Calculated properties

formula & symmetry & theory & remark & result \\
\hline
F6PuRb2 & P-3m1 & r²SCAN+U & - & volume of the conventional unit cell 165.5 Å³; number of formula units Z 1; volume per atom 18.39 Å³ \\
titanium(IV) oxide & Pnma & Buckingham (force field) & doubtful: it relaxed to a cell whose proportions differ from the given one's by over 8% & volume of the conventional unit cell 206.5 Å³; number of atoms in the cell 12 \\